Calculated properties

- N2H4·H2O (P3121): r²SCAN electronic band gap at the r2SCAN level without SOC 5.21 eV
- ZnN6 (P21/c), +1% biaxial strain in the (001) plane: rVV10 lowest zone-center optical phonon frequency (negative if imaginary) 29.72 1/cm
- Fe2O16P4Pb3 (P21/c): r2SCAN+U occupation n_6s per Pb atom 1.9, occupied Pb 6s band centre relative to the VBM -5.05 eV, occupation n_6p per Pb atom 0.8, occupied Pb 6p band centre relative to the VBM -3.27 eV, occupation n_3d per Fe atom 5.6, occupied Fe 3d band centre relative to the VBM -5.85 eV
- Li3O4Ta (P2/c): r²SCAN highest polar LO phonon frequency 830 1/cm